Al substituting for Zn (14-fold site) in Cu4Zn8Sn [C2/m] (1 in 16) was studied in DFT (LDA), where its density of states within about 0.4 eV of the Fermi level equals 0.294 states/eV per atom.

Y2Pd12BiP [I4/mmm, tetragonal] was studied in DFT-PBEsol, where its density of states within about 0.4 eV of the Fermi level equals 0.460 states/eV per atom.

TaRu2Pt [C2/m, monoclinic] was studied in DFT-PBEsol, where its density of states within about 0.4 eV of the Fermi level equals 0.731 states/eV per atom and its highest zone-centre vibration of the computed cell equals 238.5 cm⁻¹.

Y2NiZn7 [P-4m2, tetragonal] was studied in HISS, where its density of states within about 0.4 eV of the Fermi level equals 0.456 states/eV per atom.

Ta4Nb [P-1] was studied in BEEF-vdW, where its density of states within about 0.4 eV of the Fermi level equals 1.395 states/eV per atom.

Within BEEF-vdW, TaSeS [Pm, monoclinic] is found to have a density of states within about 0.4 eV of the Fermi level of 0.524 states/eV per atom.

Nb6MoW3 [Amm2, orthorhombic] was studied in DFT-r2SCAN, where its density of states within about 0.4 eV of the Fermi level equals 0.861 states/eV per atom, its highest zone-centre vibration of the computed cell equals 245.9 cm⁻¹ and its energy of mixing from Nb3Mo2 and Nb3W2 in the I4/mmm structure equals 0.504 meV/atom.

Within vdW-DF3-opt1, TaAlCo4 [F-43m] is found to have a density of states within about 0.4 eV of the Fermi level of 1.247 states/eV per atom.

Ni2Cu [P-3m1] was studied in r2SCAN+SOC, where its density of states within about 0.4 eV of the Fermi level equals 0.978 states/eV per atom, its largest spin moment on one atom equals 0.630 μB and its largest orbital moment on one atom, in size equals 0.045 μB.

CuWS4 [P2/c] (at 2 GPa) was studied in DFT-r2SCAN, where its density of states within about 0.4 eV of the Fermi level equals 0.469 states/eV per atom.

Within BEEF-vdW, As substituting for Te (next to 3 Re) in TaRe3S4Te4 [R3m] (1 in 16) is found to have a density of states within about 0.4 eV of the Fermi level of 0.414 states/eV per atom.

Within GFN1-xTB (tight binding), Ge4Si5C3 [P3m1, trigonal] is found to have a density of states within about 0.4 eV of the Fermi level of 0.139 states/eV per atom.